DFT results

We ran r²SCAN+rVV10 on FrEuPS₄ in P2₁/m and found that its me* along b is 0.58 m0, its electron effective mass at 3° from the c axis is 0.63 m0 and its electron effective mass at 3° from the normal to the bc plane is 0.79 m0. We ran r²SCAN+U on KNiPO₄ in R3̄ and found that its in-plane (ab) electron effective mass is 35 m0. We ran r²SCAN+U+rVV10 on CrSb₂F₁₂ in P1̄ and found that its me* (23° from [111̄]) is 0.74 m0, its me* (12° from [11̄1̄]) is 0.83 m0 and its electron effective mass at 18° from the normal to the bc plane is 0.90 m0. When bismuth gallium chloride (BiGaCl₄) in C2/c is calculated with r²SCAN+rVV10, the me* along b is 0.49 m0, the electron effective mass at 14° from the c axis is 0.84 m0 and the electron effective mass at 14° from the normal to the bc plane is 2.2 m0. We ran r²SCAN+rVV10 on barium palladium chloride (BaPdCl₆) in C2/c and found that its me* along b is 1.1 m0, its electron effective mass at 2° from the normal to the ab plane is 1.3 m0 and its me* at 2° from a is 3.5 m0. When cesium actinium tin sulfide (CsAcSnS₄) in P2₁/m is calculated with r²SCAN+rVV10, the me* along b is 0.46 m0, the me* at 12° from a is 0.89 m0 and the electron effective mass at 12° from the normal to the ab plane is 3.3 m0. We ran r²SCAN+rVV10 on TcI₂F₂ in Immm and found that its me* along a is 0.72 m0, its me* along c is 4.1 m0 and its me* along b is 13 m0. When C₇H₉LiO₉S in P1̄ is calculated with r²SCAN+rVV10, the electron effective mass at 11° from the normal to the bc plane is 4.9 m0 and the conduction-band effective mass at 5° to the b direction is 9.2 m0. When NiC₄O₄·6H₂O in P2₁/c is calculated with r²SCAN+U+rVV10, the me* along b is 2.4 m0, the electron effective mass at 2° from the normal to the ab plane is 2.7 m0 and the me* at 2° from a is 17 m0. When HgGeWO6 in P312 is calculated with DFT-r2SCAN, the in-plane (ab) electron effective mass is 0.53 m0 and the me* along c is 1.0 m0. When francium mercury fluoride (Fr₃Hg₂F₉) in P3̄m1 is calculated with DFT-r2SCAN, the in-plane (ab) electron effective mass is 1.7 m0 and the me* along c is 28 m0. We ran r²SCAN+U+rVV10 on (VO)₂F₄·3H₂O in C2/c and found that its effective mass of electrons normal to the (100) plane is 38 m0. When Li₂CoSiO₄ in Pna2₁ is calculated with r²SCAN+U, the me* along b is 28 m0 and the me* along a is 46 m0. When Ba₂NAt in R3̄m is calculated with r²SCAN+rVV10, the in-plane (ab) electron effective mass is 0.49 m0 and the me* along c is 0.87 m0. When Ca₆N₃HI₂ in P3̄m1 is calculated with DFT-r2SCAN, the in-plane (ab) electron effective mass is 1.1 m0 and the me* along c is 2.3 m0. When Li₄ICl₃ in Pmn2₁ is calculated with DFT-r2SCAN, the me* along c is 0.46 m0, the me* along b is 0.48 m0 and the me* along a is 0.50 m0. We ran DFT-r2SCAN on trigonal silver fulminate (AgCNO) in R3̄ and found that its in-plane (ab) electron effective mass is 3.1 m0 and its me* along c is 1.1 m0. When Na2MnHf2Se6 in C2/m is calculated with r²SCAN+rVV10, the me* along b is 0.47 m0, the electron effective mass at 6° from the normal to the bc plane is 0.76 m0 and the electron effective mass at 6° from the c axis is 1.8 m0. We ran DFT-r2SCAN on barium yttrium manganese sulfide (BaYMnS₄) in P1̄ and found that its electron effective mass at 2° from the normal to the bc plane is 0.69 m0, its conduction-band effective mass at 7° to the b direction is 4.8 m0 and its electron effective mass at 7° from the normal to the ab plane is 12 m0. When intermetallic CsRbMgSn in Amm2 is calculated with DFT-r2SCAN, the me* along a is 0.21 m0, the me* along b is 0.32 m0 and the me* along c is 0.40 m0. We ran DFT-r2SCAN on Li₂(BF₄)F in I4₁/amd and found that its in-plane (ab) electron effective mass is 0.71 m0 and its me* along c is 0.74 m0. We ran r²SCAN+U+rVV10 on thallium manganese indium chloride (Tl₂MnIn₂Cl₆) in C2/m and found that its electron effective mass along [101̄] is 0.39 m0, its me* along b is 0.66 m0 and its me* (8° from [101]) is 1.1 m0. When C13H19Cl2NO in P-1 is calculated with r²SCAN+rVV10, the electron effective mass at 5° from the c axis is 5.8 m0, the electron effective mass at 6° from the normal to the ac plane is 17 m0 and the electron effective mass at 5° from the normal to the bc plane is 45 m0. When KNiIrBr6 in P312 is calculated with r²SCAN+U+rVV10, the in-plane (ab) electron effective mass is 9.9 m0 and the me* along c is 4.5 m0.